DFT results

| compound | space group | case | functional | remark | result |
|---|---|---|---|---|---|
| HfTiO4 | I41/a | - | DFT (r2SCAN) | elastically unstable | stiffness coefficient c16 58.7 GPa |
| Ac1 I1 Pt1 | - | atomically thin sheet | DFT (LDA) | - | E_vac − E_VBM 4.96 eV |